DFT results

According to r2SCAN, L12-ordered CoPt3 has a specific heat (300 K) of 0.156 J/g·K and an electronic part of the specific heat of 2.4 J/(mol K).
According to r2SCAN+rVV10, Bi [Cmcm] has an energy above the ground-state hull of 75 meV/atom, an atomization energy per atom of 2.47 eV/atom, an electronic density of states at the Fermi level N(E_F) of 0.37 per eV per atom, a bare electronic specific heat coefficient γ of 0.86 mJ/(mol K²), a mass density of 10.31 g/cm³ and a ΔE_f with SOC of 0.081 eV/atom. In the lab, Bi (R-3m) shows a cohesive energy of 2.15 eV per atom (0 K) and a Sommerfeld coefficient of 0.008 mJ/(mol K²). In the lab, Bi (rhombohedral, R-3m) shows a density of 9.8 g/cm³ (298 K).
According to PBEsol+DMFT, Co2LiSn [Fm-3m] (in the Co2FeSn lattice) has a coefficient of the T-linear term in the electronic heat capacity of 8.360 mJ/(mol K²).
According to r2SCAN, LaSc2MgPt2 [P-3m1] has an energy above the ground-state hull of 52 meV/atom, an atomization energy per atom of 5.13 eV/atom, an electronic density of states at the Fermi level N(E_F) of 0.76 per eV per atom, a bare electronic specific heat coefficient γ of 10.80 mJ/(mol K²), a mass density of 8.09 g/cm³ and a ΔE_f with SOC of -0.942 eV/atom.
At the r2SCAN level, CsBrF6 [R-3] shows an isochoric molar heat capacity at 50 K of 69.6 J/(mol K), an isochoric molar heat capacity at 100 K of 113.6 J/(mol K), an isochoric molar heat capacity at 200 K of 156.8 J/(mol K), an isochoric molar heat capacity at 298 K of 175.2 J/(mol K), an isochoric molar heat capacity at 600 K of 192.8 J/(mol K) and an isochoric molar heat capacity at 1000 K of 196.8 J/(mol K).
According to r2SCAN, NbCrMnGa [F-43m] has an energy above the ground-state hull of 126 meV/atom, an atomization energy per atom of 4.12 eV/atom, an electronic density of states at the Fermi level N(E_F) of 0.02 per eV per atom, a bare electronic specific heat coefficient γ of 0.24 mJ/(mol K²) and a mass density of 8.11 g/cm³.
According to r2SCAN, NiMnSe2 [P-3m1] has an isochoric molar heat capacity at 50 K of 32.0 J/(mol K), an isochoric molar heat capacity at 100 K of 70.0 J/(mol K), an isochoric molar heat capacity at 200 K of 90.8 J/(mol K), an isochoric molar heat capacity at 298 K of 95.6 J/(mol K), an isochoric molar heat capacity at 600 K of 98.8 J/(mol K) and an isochoric molar heat capacity at 1000 K of 99.2 J/(mol K).
According to r2SCAN, Pt3Sn in which Ag and Sb respectively replace 7 of 15 Pt and 2 of 5 Sn atoms (remark: it fails the test of stability) has a ΔV/V on formation from the elements of -7.19 %, an enthalpy of formation of -0.181 eV/atom and a formation energy relative to competing phases of 0.13 eV/atom.
At the r2SCAN+rVV10 level, Y5GeTe5 [C2/m] shows an energy above the ground-state hull of 0.0 meV/atom, an atomization energy per atom of 5.08 eV/atom, an electronic density of states at the Fermi level N(E_F) of 0.22 per eV per atom, a bare electronic specific heat coefficient γ of 5.7 mJ/(mol K²), a mass density of 5.69 g/cm³ and a ΔE_f with SOC of -1.596 eV/atom.
According to r2SCAN, BaScNi4P4 [P4/mmm] has an energy above the ground-state hull of 27 meV/atom, an atomization energy per atom of 4.76 eV/atom, an electronic density of states at the Fermi level N(E_F) of 0.56 per eV per atom, a bare electronic specific heat coefficient γ of 13.3 mJ/(mol K²) and a mass density of 5.78 g/cm³.
At the r2SCAN level, Ba2ZnRhO6 [Fm-3m] shows an isochoric molar heat capacity at 50 K of 43 J/(mol K), an isochoric molar heat capacity at 100 K of 106 J/(mol K), an isochoric molar heat capacity at 200 K of 178 J/(mol K), an isochoric molar heat capacity at 298 K of 209 J/(mol K), an isochoric molar heat capacity at 600 K of 238 J/(mol K) and an isochoric molar heat capacity at 1000 K of 245 J/(mol K).
According to PBEsol, CoPtSi [F-43m] has a lowest Γ-point phonon frequency excluding acoustic modes (imaginary reported as negative) of 231.8 cm⁻¹, a coefficient of linear expansion at 300 K averaged over the three principal axes of 7.237 ×10⁻⁶ K⁻¹, a Grüneisen coefficient at a temperature of 300 K of 1.754, a heat capacity at constant pressure (300 K) of 67.77 J/(mol K) and a S_298.15 of 81.57 J/(mol K).
At the PBEsol+DMFT level, the (100) surface of CoNi4Cu5 [C2/m] (6.2 Å thick) shows a coefficient of the T-linear term in the electronic heat capacity of 135.3 mJ/(mol K²).
At the r2SCAN level, Rh7B3 [P63mc] shows an energy above the ground-state hull of 19 meV/atom, an atomization energy per atom of 5.93 eV/atom, an electronic density of states at the Fermi level N(E_F) of 0.96 per eV per atom, a bare electronic specific heat coefficient γ of 22.6 mJ/(mol K²) and a mass density of 10.78 g/cm³. Experimentally, it has a density of 10.823 g/cm³ (X-ray).
According to r2SCAN, C12A7 electride (Ca6Al7O16) has a 50 K vibrational entropy of 17 J/(mol K), a 100 K vibrational entropy of 99 J/(mol K), a 200 K vibrational entropy of 310 J/(mol K), a 298 K vibrational entropy of 496 J/(mol K), a 600 K vibrational entropy of 914 J/(mol K) and a 1000 K vibrational entropy of 1262 J/(mol K).
At the PBEsol+DMFT level, Ti2VGe6 [C222] shows a coefficient of the T-linear term in the electronic heat capacity of 9.288 mJ/(mol K²).